When Ra3In2O5I2 (I4/mmm) is calculated with r2SCAN+rVV10, the net magnetization is 0.00 Bohr magnetons per atom.
When CsSnF5 (Cm) is calculated with DFT-r2SCAN, the net magnetization is 0.00 Bohr magnetons per atom.